{"formula": "MoVPt2Se8", "sg": "P2", "xc": "vdW-DF-cx", "remark": "another spin order may be lower", "magnetic moment [μB/formula unit]": 0.93}
{"formula": "Be8B2Cl5F17", "sg": "Pmm2", "xc": "r2SCAN", "net moment per formula unit [μB]": 0.00}
{"formula": "MnH2 (manganese dihydride)", "sg": "I4/mmm", "xc": "r2SCAN", "magnetic moment per formula unit [μB]": 2.99}
{"formula": "Co3Pd5", "sg": "P4/mmm", "xc": "r2SCAN", "net moment [μB/formula unit]": 7.84}
{"formula": "Hf3VFe2Si6", "sg": "Immm", "xc": "PBE", "remark": "another spin order may be lower", "net moment per formula unit [μB]": 1.69}
{"formula": "LaMgGa", "sg": "P-62m", "xc": "HSEsol", "net moment per formula unit [μB]": 0.00}
{"formula": "B2 FeRh", "sg": "Pm-3m", "xc": "PBEsol", "net magnetic moment [μB/formula unit]": 4.20}
{"formula": "FePtO4", "sg": "Cmmm", "xc": "r2SCAN+U", "magnetic moment per formula unit [μB]": 0.00}
{"formula": "PTeO4F", "sg": "P4/n", "xc": "r2SCAN+D4", "net magnetic moment [μB/formula unit]": 0.00}
{"formula": "Sc3ZrFe", "sg": "Pnma", "xc": "r2SCAN", "total spin moment per formula unit [μB]": 0.00}
{"formula": "Sc2MnFeIr2Al2", "sg": "P-4m2", "xc": "rVV10", "remark": "another spin order may be lower", "net moment [μB/formula unit]": 3.00}
{"formula": "L12 Pd3Fe", "xc": "LDA (VWN)", "total spin moment [μB per formula unit]": 4.28}
{"formula": "La3AlSe6", "sg": "Cmc2_1", "xc": "r2SCANh", "net magnetic moment [μB/formula unit]": 0.00}
{"formula": "AlSbSe3", "sg": "Cmc2_1", "xc": "rev-vdW-DF2", "magnetic moment [μB/formula unit]": 0.00}
{"formula": "ZnNiAl4O8", "sg": "R3m", "xc": "r2SCAN+U", "net moment [μB/formula unit]": 0.00}
{"formula": "Cd2InSbTe2", "sg": "Imm2", "xc": "r2SCAN+rVV10", "net magnetic moment [μB/formula unit]": 0.00}